We ran DFT (r2SCAN) on orthorhombic Lu2ReC2 in No. 62 and found that its energy above hull is 0.0 meV/atom, its cohesive energy is 6.87 eV/atom, its states at Fermi level is 0.32 per eV per atom, its unenhanced Sommerfeld coefficient is 3.75 mJ/(mol K²), its density is 12.11 g/cm³ and its formation energy with spin-orbit coupling is -0.578 eV/atom.
When tetragonal Hf2NbRu5B2 in No. 127 is calculated with DFT (r2SCAN), the energy above hull is 0.0 meV/atom, the cohesive energy is 7.01 eV/atom, the states at Fermi level is 0.29 per eV per atom, the unenhanced Sommerfeld coefficient is 6.8 mJ/(mol K²), the density is 11.88 g/cm³ and the formation energy with spin-orbit coupling is -0.714 eV/atom.
When rhombohedral Sc2Hf2Rh3 in No. 166 is calculated with DFT (r2SCAN), the energy above hull is 25 meV/atom, the cohesive energy is 6.16 eV/atom, the states at Fermi level is 0.38 per eV per atom, the unenhanced Sommerfeld coefficient is 6.23 mJ/(mol K²), the density is 9.46 g/cm³ and the formation energy with spin-orbit coupling is -0.866 eV/atom.
When orthorhombic Ca6MgGa5 in No. 65 is calculated with DFT (r2SCAN), the energy above hull is 58 meV/atom, the cohesive energy is 2.79 eV/atom, the states at Fermi level is 0.47 per eV per atom, the unenhanced Sommerfeld coefficient is 13.2 mJ/(mol K²) and the density is 3.38 g/cm³.
We ran DFT (r2SCAN) on Er3Ni6Ga2 in Im-3m and found that its energy above hull is 0.0 meV/atom, its states at Fermi level is 0.58 per eV per atom, its unenhanced Sommerfeld coefficient is 15.0 mJ/(mol K²) and its density is 9.78 g/cm³.
We ran DFT (r2SCAN) on orthorhombic La2CuAg3 in No. 25 and found that its energy above hull is 21 meV/atom, its cohesive energy is 3.65 eV/atom, its states at Fermi level is 0.67 per eV per atom, its unenhanced Sommerfeld coefficient is 9.48 mJ/(mol K²) and its density is 7.71 g/cm³.
When monoclinic Y4As2TeSe in No. 10 is calculated with r²SCAN+rVV10, the energy above hull is 23 meV/atom, the cohesive energy is 5.46 eV/atom, the states at Fermi level is 0.37 per eV per atom, the unenhanced Sommerfeld coefficient is 6.96 mJ/(mol K²), the density is 5.81 g/cm³ and the formation energy with spin-orbit coupling is -1.872 eV/atom.
When trigonal Ni2ZnGe2 in No. 164 is calculated with DFT (r2SCAN), the energy above hull is 26 meV/atom, the cohesive energy is 3.91 eV/atom, the states at Fermi level is 0.23 per eV per atom, the unenhanced Sommerfeld coefficient is 2.70 mJ/(mol K²) and the density is 7.95 g/cm³.
When PrCo12B6 in R-3m is calculated with DFT (r2SCAN), the energy above hull is 0.0 meV/atom, the states at Fermi level is 0.54 per eV per atom, the unenhanced Sommerfeld coefficient is 24.3 mJ/(mol K²), the density is 8.03 g/cm³ and the net moment without 4f moments is 9.62 μB per formula unit.
When tetragonal BaAuZnGa2 in No. 119 is calculated with DFT (r2SCAN), the energy above hull is 63 meV/atom, the cohesive energy is 3.01 eV/atom, the states at Fermi level is 0.56 per eV per atom, the unenhanced Sommerfeld coefficient is 6.60 mJ/(mol K²), the density is 7.96 g/cm³ and the formation energy with spin-orbit coupling is -0.492 eV/atom.
When cubic TiRhZnIn in No. 216 is calculated with DFT (r2SCAN), the energy above hull is 101 meV/atom, the cohesive energy is 3.94 eV/atom, the states at Fermi level is 0.31 per eV per atom, the unenhanced Sommerfeld coefficient is 2.96 mJ/(mol K²) and the density is 8.69 g/cm³.
When tetragonal CaPtAs in No. 109 is calculated with DFT (r2SCAN), the energy above hull is 0.0 meV/atom, the cohesive energy is 4.70 eV/atom, the states at Fermi level is 0.30 per eV per atom, the unenhanced Sommerfeld coefficient is 2.10 mJ/(mol K²), the density is 8.07 g/cm³ and the formation energy with spin-orbit coupling is -1.131 eV/atom.